First-principles data

1. Zn$_{2}$Sc$_{3}$Ge (P$\bar{3}$m1): AM05 density of states N(E) averaged over approximately E$_{F}$ ± 0.2 eV 0.589 states/eV per atom
2. Ga2NAs (R3m): HSE06 hybrid DFT density of states N(E) averaged over approximately E$_{F}$ ± 0.2 eV 0.091 states/eV per atom
3. MgPd8 (I4/mmm), (110) surface, 11.7 Å film: r2SCAN meta-GGA density of states N(E) averaged over approximately E$_{F}$ ± 0.2 eV 1.189 states/eV per atom
4. RhAg3Pd2 (P4/mmm): TPSS density of states N(E) averaged over approximately E$_{F}$ ± 0.2 eV 0.779 states/eV per atom, spin polarisation in the vicinity of the Fermi level -38.26 %, maximum site-projected spin moment 0.816 μ_B
5. Pd$_{5}$NiSi$_{3}$ (I$\bar{4}$m2): HSEsol density of states N(E) averaged over approximately E$_{F}$ ± 0.2 eV 0.330 states/eV per atom
6. TiMoSiGe$_{3}$ (C2), -2.25% equibiaxial strain in (010), other strain components zero: r2SCAN meta-GGA density of states N(E) averaged over approximately E$_{F}$ ± 0.2 eV 0.339 states/eV per atom, strain energy per atom 22.06 meV/atom, average in-plane stress (σ$_{xx}$ + σ$_{yy}$)/2 (tensile > 0) -11.27 GPa
7. Ti$_{2}$MgB$_{6}$ (P6/mmm): r²SCAN+SOC density of states N(E) averaged over approximately E$_{F}$ ± 0.2 eV 0.195 states/eV per atom
8. IrTa$_{8}$ (I4/mmm), using the V$_{8}$Ir cell parameters: rev-vdW-DF2 density of states N(E) averaged over approximately E$_{F}$ ± 0.2 eV 0.514 states/eV per atom
9. Sn$_{2}$NiCaGe (I4mm): r2SCAN meta-GGA density of states N(E) averaged over approximately E$_{F}$ ± 0.2 eV 0.267 states/eV per atom, Drude plasma energy ħω_p averaged over directions 3.952 eV, intraband plasma frequency ω$_{p}$ (E ∥ ab) 4.053 eV, Drude ħω_p (c-axis component) 3.742 eV, orientationally averaged ρλ figure of merit 22.64 10⁻¹⁶ Ω m², ρλ perpendicular to the c-axis 23.18 10⁻¹⁶ Ω m²
10. RhIn2 (Fm-3m): DFT (PBEsol) density of states N(E) averaged over approximately E$_{F}$ ± 0.2 eV 0.514 states/eV per atom, average Fermi velocity 8.492 10⁵ m/s, polycrystalline shear modulus in the Voigt-Reuss-Hill approximation 31.54 GPa, Young's modulus (Voigt–Reuss–Hill average) 86.26 GPa, C11 150.0 GPa, C12 87.55 GPa
11. NiCuRu$_{2}$ (P4mm): DFT (PBEsol) density of states N(E) averaged over approximately E$_{F}$ ± 0.2 eV 1.102 states/eV per atom, average Fermi velocity 3.436 10⁵ m/s, polycrystalline shear modulus in the Voigt-Reuss-Hill approximation 128.7 GPa, Young's modulus (Voigt–Reuss–Hill average) 329.3 GPa, C11 462.9 GPa, C12 113.5 GPa
12. Bi$_{2}$Hg (P$\bar{3}$m1): PBEsol+D3 density of states N(E) averaged over approximately E$_{F}$ ± 0.2 eV 0.367 states/eV per atom, average Fermi velocity 7.522 10⁵ m/s
13. MnNaRbF$_{5}$ (Pmmm): DFT (PBEsol) density of states N(E) averaged over approximately E$_{F}$ ± 0.2 eV 0.314 states/eV per atom, spin polarisation in the vicinity of the Fermi level 100 %, maximum site-projected spin moment 3.645 μ_B
14. Ga$_{2}$AuLa$_{3}$ (P4/mmm), -2.25% equibiaxial strain in (001), other strain components zero: WC density of states N(E) averaged over approximately E$_{F}$ ± 0.2 eV 0.981 states/eV per atom
15. AlAuNiZr(10$\bar{1}$0) (P$\bar{3}$m1), 7.4 Å thin film: HSE06 hybrid DFT density of states N(E) averaged over approximately E$_{F}$ ± 0.2 eV 0.520 states/eV per atom
16. WTa$_{2}$ (P$\bar{3}$m1): DFT-LDA density of states N(E) averaged over approximately E$_{F}$ ± 0.2 eV 0.979 states/eV per atom, average Fermi velocity 4.696 10⁵ m/s
17. InCu$_{2}$Mg (P4/mmm): vdW-DF-cx density of states N(E) averaged over approximately E$_{F}$ ± 0.2 eV 0.278 states/eV per atom, average Fermi velocity 10.48 10⁵ m/s
18. LaAl (P63/mmc), on the lattice of SrAl: BEEF-vdW density of states N(E) averaged over approximately E$_{F}$ ± 0.2 eV 1.655 states/eV per atom
19. TaHf$_{3}$O (Pm$\bar{3}$m): DFT-LDA density of states N(E) averaged over approximately E$_{F}$ ± 0.2 eV 0.571 states/eV per atom
20. Cu$_{3}$Ni$_{2}$ (Immm), +1% (100) biaxial strain: DFT (PBEsol) density of states N(E) averaged over approximately E$_{F}$ ± 0.2 eV 1.002 states/eV per atom, maximum site-projected spin moment 0.110 μ_B, strain energy per atom 2.362 meV/atom, average in-plane stress (σ$_{xx}$ + σ$_{yy}$)/2 (tensile > 0) 3.405 GPa
21. TiNi2Si6 (P-3m1): r²SCAN+rVV10 density of states N(E) averaged over approximately E$_{F}$ ± 0.2 eV 0.361 states/eV per atom
22. ZrHfS3Te (P3m1), +0.5% biaxial strain in the (0001) plane: OFR2 density of states N(E) averaged over approximately E$_{F}$ ± 0.2 eV 0.231 states/eV per atom
23. Au2Zn3 (R-3m), on the lattice of Pd2Zn3: HSE06 hybrid DFT density of states N(E) averaged over approximately E$_{F}$ ± 0.2 eV 0.200 states/eV per atom
24. NbTa$_{4}$(0 0 1) (I4/m), 8.2 Å thin film: r²SCAN+SOC (remark: doubtful) density of states N(E) averaged over approximately E$_{F}$ ± 0.2 eV 0.736 states/eV per atom
25. Mg3Sc (P63/mmc): rev-vdW-DF2 (remark: doubtful: the cell isn't fully relaxed) density of states N(E) averaged over approximately E$_{F}$ ± 0.2 eV 0.878 states/eV per atom
26. Sb3Se2S2 (C2/m): DFT (PBEsol) density of states N(E) averaged over approximately E$_{F}$ ± 0.2 eV 0.345 states/eV per atom
27. TaTi$_{3}$C$_{2}$N$_{2}$(11$\bar{2}$0) (R$\bar{3}$m), 7.6 Å thin film: rev-vdW-DF2 density of states N(E) averaged over approximately E$_{F}$ ± 0.2 eV 0.416 states/eV per atom
28. Sc$_{6}$TeSe (Amm2), +3% (001) biaxial strain: HISS+SOC (remark: doubtful: the average over energy may be far from the value at the Fermi level itself, and can even change the other way) density of states N(E) averaged over approximately E$_{F}$ ± 0.2 eV 0.852 states/eV per atom
29. Co3Ni2Cu (P4mm): r2SCAN meta-GGA density of states N(E) averaged over approximately E$_{F}$ ± 0.2 eV 0.756 states/eV per atom, spin polarisation in the vicinity of the Fermi level -66.50 %, maximum site-projected spin moment 1.989 μ_B
30. Au$_{5}$Pu (P6/mmm): SCAN+rVV10 density of states N(E) averaged over approximately E$_{F}$ ± 0.2 eV 2.571 states/eV per atom, spin polarisation in the vicinity of the Fermi level 87.40 %, maximum site-projected spin moment 5.532 μ_B
31. NbPt2SSe5 (P3m1): r²SCAN+rVV10 density of states N(E) averaged over approximately E$_{F}$ ± 0.2 eV 0.280 states/eV per atom
32. Cu$_{2}$PtMn (I4/mmm), +3% [110] uniaxial strain: HSE06 hybrid DFT density of states N(E) averaged over approximately E$_{F}$ ± 0.2 eV 0.268 states/eV per atom, spin polarisation in the vicinity of the Fermi level -24.33 %, maximum site-projected spin moment 4.390 μ_B, strain energy per atom 5.640 meV/atom, σ$_{uniaxial}$ (tensile > 0) 4.112 GPa